DFT results

- SnSiO4 (space group Cmmm): PET-MAD-S 1.6 (machine-learned potential) unit-cell volume 118.5 Å³, number of formula units Z 2
- C2Mn4PtV (space group #71): MACE-MPA-0 (machine-learned potential) (remark: doubtful: it relaxed to a cell whose proportions differ from the given one's by over 8%) unit-cell volume 167.6 Å³, number of atoms in the cell 16
- TlPbI3 (space group Cmcm): DFT-r2SCAN unit-cell volume (Z = 4) 844.6 Å³
- CdNiRhSc (space group #216): DFT-r2SCAN unit-cell volume (Z = 4) 250.5 Å³, volume per atom 15.66 Å³